crystal, symmetry, theory, result
LaCeSe3, Pnma, r2SCAN+rVV10, unit cell volume (Z = 4) 550.8 Å³; volume per atom 27.54 Å³
K2WBrCl5, I4mm, DFT (PBE), unit cell volume 509.4 Å³; number of formula units Z 2
Cu2NiSn, Cmcm, DFT-LDA, unit cell volume (Z = 4) 207.3 Å³
ZnPdCaGe, R3m, DFT-LDA, unit cell volume (hexagonal axes) 231.3 Å³; number of atoms in the cell 12
CrB-type GaNd, -, r2SCAN meta-GGA, unit cell volume 211.0 Å³; number of formula units Z 4; volume per atom 26.38 Å³
Ta3WMo2, Amm2, PET-OMat-S (machine-learned potential), unit cell volume (Z = 2) 203.8 Å³; volume per atom 16.98 Å³
KH2PO3S, Cm, r2SCAN meta-GGA, unit cell volume (16 atoms) 229.4 Å³; volume per atom 14.34 Å³
AlTe, Fm-3m, rVV10, unit cell volume (Z = 4) 210.7 Å³
MoNbSe4, P-6m2, GFN1-xTB (tight binding), unit cell volume 112.7 Å³; number of formula units Z 1
Ir4Ni4TaSi, P-4m2, r2SCAN meta-GGA, unit cell volume (20 atoms) 252.6 Å³; volume per atom 12.63 Å³
Zr2Ti2Fe2As3, Amm2, r2SCAN meta-GGA, unit cell volume 275.9 Å³; number of atoms in the cell 18
HfTi2Rh2NiAl3, Amm2, DFT (PBEsol), unit cell volume 270.2 Å³; number of formula units Z 2
Au2Ag3, C2/m, r2SCAN meta-GGA, unit cell volume 173.8 Å³; number of atoms in the cell 10; volume per atom 17.38 Å³
GaSc4C2Sb, P-6m2, r2SCAN+rVV10, unit cell volume 139.5 Å³; number of atoms in the cell 8; volume per atom 17.43 Å³
PdLuBa2O6, Fm-3m, MACE-MPA-0 (machine-learned potential), unit cell volume 587.1 Å³; number of atoms in the cell 40
InB3N4, Imm2, PBE+D3(BJ), unit cell volume 182.5 Å³; number of formula units Z 2